Calculated properties

- SrCaHgAs$_2$ [Cmc2$_1$]: r²SCAN+rVV10 m$_e$* along c 0.11 m_e, electron effective mass along the a axis 0.13 m_e, electron m* (∥ b) 0.16 m_e
- Mn$_2$O(PO$_4$) [Pnma]: r²SCAN+U electron m* (∥ b) 2.8 m_e, m$_e$* along c 2.9 m_e, electron effective mass along the a axis 3.2 m_e
- LiCaP$_3$O$_9$ [P$\bar{1}$]: DFT (r2SCAN) conduction-band effective mass at 5° from the a axis 0.51 m_e, electron mass 26° off the [011] direction 0.54 m_e, effective mass of electrons (21° from the normal to the a–c plane) 0.63 m_e
- K$_2$LiTbCl$_6$ [P2$_1$/c]: r²SCAN+rVV10 electron m* (∥ b) 5.5 m_e, m$_e$* (15° from c*) 7.0 m_e, conduction-band effective mass at 15° from the a axis 16 m_e
- SrFeOSe [Cmc2$_1$]: DFT (r2SCAN) electron effective mass along the a axis 0.92 m_e, m$_e$* along c 1.2 m_e, electron m* (∥ b) 2.0 m_e
- MgMn3O(PO4)3 [P21/m]: r²SCAN+U electron m* (∥ b) 0.42 m_e
- Ac$_2$FeN$_3$ [Immm]: DFT (r2SCAN) electron effective mass along the a axis 0.28 m_e, m$_e$* along c 0.52 m_e, electron m* (∥ b) 2.1 m_e
- Y$_2$SnAt$_2$ [R$\bar{3}$m]: r²SCAN+rVV10 in-plane electron effective mass m*$_{ab}$ 0.25 m_e, m$_e$* along c 24 m_e
- Mg$_2$CrV$_3$O$_{11}$ [P$\bar{1}$]: r²SCAN+U electron mass 9° off the [1$\bar{1}$0] direction 3.8 m_e, electron mass 13° off the [110] direction 6.1 m_e, m$_e$* (3° from c*) 41 m_e
- Na$_3$PuV$_2$Se$_6$ [C2/m]: DFT (r2SCAN) effective electron mass at 9° to the a* axis 10 m_e, electron m* (∥ b) 12 m_e, effective mass of electrons at an angle of 9° to the crystallographic c axis 17 m_e
- Rb$_2$PbCd$_2$Se$_4$ [C2/m]: r²SCAN+rVV10 electron m* (∥ b) 0.26 m_e, effective mass of electrons at an angle of 21° to the crystallographic c axis 0.54 m_e, electron mass 11° off the [101] direction 0.96 m_e
- Rb$_2$SnTeS$_2$ [C2/m]: r²SCAN+rVV10 electron mass 9° off the [10$\bar{1}$] direction 0.49 m_e, electron m* (∥ b) 0.63 m_e, electron mass 12° off the [101] direction 1.0 m_e
- SnS$_2$ (tin(IV) sulfide) [Ibam]: r²SCAN+rVV10 m$_e$* along c 0.26 m_e, electron m* (∥ b) 0.38 m_e, electron effective mass along the a axis 0.52 m_e
- TlHg2UI6 [R-3]: r²SCAN+U in-plane electron effective mass m*$_{ab}$ 3.5 m_e, m$_e$* along c 4.3 m_e
- NaLi$_2$MnO$_4$ [Pmn2$_1$]: r²SCAN+U m$_e$* along c 3.4 m_e, electron effective mass along the a axis 7.7 m_e, electron m* (∥ b) 9.9 m_e
- Ge$_2$VI$_6$ [C2/m]: r²SCAN+U+rVV10 electron m* (∥ b) 0.29 m_e, m$_e$* (18° from c*) 0.90 m_e, conduction-band effective mass at 18° from the a axis 3.6 m_e